Simulation summary

Compound, Space group, Case, Functional, Remark, Result, experiment
Rb2Cu3CrF12, C2/m, -, r2SCAN+U, -, rubidium electric field gradient (V_zz) 0.29 ×10²¹ V/m²; η of the EFG at Rb 0.54; abs(C_Q) for Rb 0.948 MHz; highest zero-field quadrupole resonance frequency of the Rb nuclei 0.496 MHz; chromium electric field gradient (V_zz) 10.7 ×10²¹ V/m²; η of the EFG at Cr 0.03, -
tetragonal AgCuGeTe4Zn, #82, -, r2SCAN+rVV10, "may be too low, without LO-TO splitting", frequency of the highest phonon mode 228 cm-1, -
rhombohedral Mg2Pd3Zr2, #160, -, r²SCAN, -, ε_2^inter(3 eV) 11; ε_2^inter(5 eV) 7.9, -
triclinic AsBi2Ca2ClO12P2, #1, -, r²SCAN, -, ΔH_f -2.3 eV/atom, -
ScHfMo4, F-43m, at 5 GPa, HSE, without LO-TO splitting, maximum zone-center phonon frequency (no LO-TO splitting) 336 cm-1, -
tetragonal BiSn, #129, -, r2SCAN+rVV10, -, free-carrier plasma frequency 5.87 eV; RMS Fermi velocity 10.6 ×10⁵ m/s; product of electrical resistivity ρ and carrier mean free path λ 16.2 ×10⁻¹⁶ Ω m²; minimum plasma energy ħω_p 3.88 eV; maximum plasma frequency 6.64 eV; product of resistivity and electron mean free path along the most favourable axis 13.0 ×10⁻¹⁶ Ω m², -
NiSi3P4(102) (I-42m) grown on MgNb2O6(010) (Pbcn), -, -, r2SCAN+rVV10 with HSE06 band edges, -, valence-band edge of NiSi3P4 above that of MgNb2O6 4.01 eV; conduction-band edge of NiSi3P4 above that of MgNb2O6 -0.255 eV, -
Ca5SeS4, C2/m, "F on Se's site, in the growth that favours it most", r2SCAN with HSE06 band edges, -, formation energy (E_F = E_g/2) -0.38 eV, -
dry ice (carbon dioxide), -, -, r2SCAN+rVV10, -, bulk elastic modulus 13 GPa, bulk modulus 6.1 GPa (I)
tetragonal CoPd6Zn, #123, -, r²SCAN, -, N_3d(E_F) of Co in states/(eV·Co atom) 1.00; N_4d(E_F) of Pd in states/(eV·Pd atom) 0.95; N_3d(E_F) of Zn in states/(eV·Zn atom) 0.011, -
Co2NbSi3, P-4m2, -, GGA-PBEsol, -, average DOS within approximately ±0.2 eV of the Fermi level 0.454 states/eV per atom; Hill shear modulus 80.99 GPa; Hill-averaged Young's modulus 213.1 GPa; single-crystal elastic constant C11 295.9 GPa; single-crystal elastic constant C12 141.8 GPa; single-crystal elastic constant C13 136.2 GPa, -
monoclinic Er2HfNa2S6, #12, -, r²SCAN, -, average electron effective mass 0.65 m0, -
orthorhombic La4O8Pt, #65, -, DD-r2SCANH, -, theoretical minimum direct energy gap 4.121 eV, -
GaAl2As2Sb, Imm2, -, r²SCAN, -, lowest Γ-point phonon frequency excluding acoustic modes (imaginary reported as negative) 78.49 cm-1; Tr(κ_L)/3 at 300 K 35.16 W/(m K); direction-averaged lattice contribution to the thermal conductivity at 300 K with every element isotopically pure 35.77 W/(m K), -
PrZn2Al2, I4/mmm, -, r²SCAN, -, ρ (I ∥ a) at 300 K 11 micro-ohm cm; resistivity parallel to c at 300 K 22 micro-ohm cm, -
trigonal CaO8Zn7, #156, free carriers (electrons), r2SCAN+SOC, -, Seebeck coefficient α for a doping density of 1e+18/cm³ at 300 K -307 uV/K; Seebeck coefficient α for a doping density of 1e+19/cm³ at 300 K -131 uV/K; Seebeck coefficient α for a doping density of 1e+20/cm³ at 300 K -36 uV/K, -
trigonal O6Rb3Sb2Y, #164, -, r²SCAN, -, yttrium electric field gradient (V_zz) -0.82 ×10²¹ V/m²; η of the EFG at Y 0.00; antimony electric field gradient (V_zz) -30.3 ×10²¹ V/m²; η of the EFG at Sb 0.00; abs(C_Q) for Sb 398 MHz; highest zero-field quadrupole resonance frequency of the Sb nuclei 119 MHz, -
rhombohedral CdCs2I6Sr, #146, (0001)-oriented surface, r2SCAN+rVV10, -, γ_surf 0.1 J m⁻², -
orthorhombic CHf3, #71, -, HSE, -, ΔH_f -0.5 eV/atom, -
triclinic C8H28AgBiBr8N4, #2, -, r2SCAN+rVV10, -, average net Bader charge per Ag atom 0.51 e; average net Bader charge per Bi atom 1.48 e; average net Bader charge per C atom 0.14 e; average net Bader charge per N atom -1.12 e; average net Bader charge per H atom 0.23 e; average net Bader charge per Br atom -0.63 e, -
cubic Rh4SnY, #216, -, r²SCAN, -, N_4d(E_F) of Y in states/(eV·Y atom) 0.24; N_4d(E_F) of Rh in states/(eV·Rh atom) 0.97; N_5s(E_F) of Sn in states/(eV·Sn atom) 0.16; N_5p(E_F) of Sn in states/(eV·Sn atom) 0.14, -
Ag(111) on MgSiN2(010) (β-NaFeO2 structure), -, -, r2SCAN+rVV10, this method failed its lab check, "interfacial cleavage energy 0.98 J m⁻²; effective work of adhesion min(W_sep, 2γ_metal) 0.98 J m⁻²; contact angle (CA) 102 deg", -
monoclinic O8Se2TlV, #12, -, r²SCAN, -, net magnetic moment μ 0.0 μ_B/atom, -
hexagonal Ca4CuRhZn2, #187, -, r2SCAN+rVV10, -, optical absorption per unit volume of a small spherical particle in water between 400 and 700 nm 38 μm²/μm³; optical absorption per unit volume of a small spherical particle in water between 700 and 1350 nm 8.0 μm²/μm³, -
orthorhombic Au2BaMg5, #71, -, r²SCAN, -, average DOS within approximately ±0.2 eV of the Fermi level 0.553 states/eV per atom, -
orthorhombic ordered In0.25Al0.75N, #38, "point defect V_Al[0] (site 2 of 2), 32-atom supercell, elemental reference states", HSE, doubtful: it includes the strain energy of another functional's geometry, ΔE_f 9.0 eV, -
NiP2O6, C2/c, at 600 K, r2SCAN+U, -, lattice thermal conductivity (κ_l) along [100] 3.2 W/(m K); κ_ph ∥ b 3.0 W/(m K); lattice thermal conductivity along the c axis 6.3 W/(m K), -
triclinic C2H18MnN2O12S2, #2, -, HSE, -, maximum absolute local magnetic moment on Mn (atomic-sphere integration) 4.31 μ_B, -
monoclinic HfO6PdSr2, #14, -, r2SCAN shifted to the HSE06 gap, -, n(0) 2.29; clamped-ion dielectric permittivity ε(∞) 5.23; real part of the complex refractive index at 589 nm 2.41; long-wavelength Δn 0.010; birefringence (λ = 589 nm) 0.011; Abbe value 13, -
trigonal O6ScTeY, #163, -, r²SCAN, -, shear elastic modulus 73.9 GPa; tensile modulus 190 GPa; Poisson's ratio (μ) 0.29; mass per unit volume 5.11 g/cm3; bulk modulus under hydrostatic loading 144 GPa; universal anisotropy 0.46, -
tetragonal Sc6SnZr, #123, -, r²SCAN, "metallic, and in good metals electrons carry most of the heat", bulk modulus divided by modulus of rigidity 2.15; longitudinal speed of sound 4.94 km s⁻¹; transverse sound velocity 2.65 km s⁻¹; average speed of sound 2.96 km s⁻¹; θ_D 306 K; minimum lattice thermal conductivity κ_min 0.69 W/(m K), -
tetragonal BNiTa4, #124, -, r²SCAN, -, electronic DOS at the Fermi energy 0.45 per eV per atom, -